formula & symmetry & theory & absorption of a small sphere in water (400 to 700 nm) [μm²/μm³] & absorption of a small sphere in water (700 to 1350 nm) [μm²/μm³] \\
\hline
ZrTa2B6 & P6/mmm & r2SCAN & 23 & 3.4 \\